## cubic Au (111) deposited on monoclinic Sr<sub>2</sub>B<sub>2</sub>O<sub>5</sub> (001)
r2SCAN+rVV10 with HSE06 band edges results
remark: this method failed a lab check: a barrier's change between two metals on one substrate
electron barrier height: 3.69 eV
hole barrier height: 2.48 eV

## Ti<sub>6</sub>InGaN<sub>2</sub> (Fm-3m)
vdW-DF3-opt1 results
heat of formation: -1.1 eV/atom

## K<sub>4</sub>HgP<sub>2</sub> (R-3m), T = 300 K
r2SCAN+rVV10 results
cutoff frequency for 50% of the phonon heat transport: 27 cm⁻¹
cutoff frequency for 90% of the phonon heat transport: 97 cm⁻¹

## SrGdCuTe<sub>2</sub>Se (Cmcm)
r2SCAN+rVV10 shifted to the HSE06 gap results
calculated absorption threshold measured from the band-gap energy: 0.46 eV
optical absorption edge at 10 μm⁻¹ (direct transitions only): 2.61 eV
α<sub>dir</sub>(589 nm): 3.3 per μm
η<sub>max</sub> of an ideal 0.5 μm thick solar cell (direct transitions only): 18.9 %

## K<sub>2</sub>B<sub>2</sub>S<sub>7</sub> (P-1), substitutional Sr impurity at the K site (SrK), 1 out of 8
r2SCAN+D4 results
remark: doubtful: it includes the strain energy of another functional's geometry
substitutional energy: -0.7 eV

## CaLa<sub>2</sub>N (R-3m)
r2SCAN+rVV10 results
reflectance at 450 nm: 23 %
reflectance at 550 nm: 43 %
reflectance at 633 nm: 54 %
reflectance at 650 nm: 56 %

## Pd<sub>3</sub>Pt<sub>3</sub>B<sub>2</sub> (Cmcm)
DFT (r2SCAN) results
Pd 4d PDOS at E<sub>F</sub> (states/eV/Pd atom): 0.42
Pt 5d PDOS at E<sub>F</sub> (states/eV/Pt atom): 0.37
B 2p PDOS at E<sub>F</sub> (states/eV/B atom): 0.17

## Sn<sub>2</sub>Si<sub>7</sub>C (R3m)
DFT (PBEsol) results
heat of formation: 0.2 eV/atom